formula; symmetry; theory; net magnetization [μ_B/atom]
Zr5TaN6; C2/m; r²SCAN; 0.00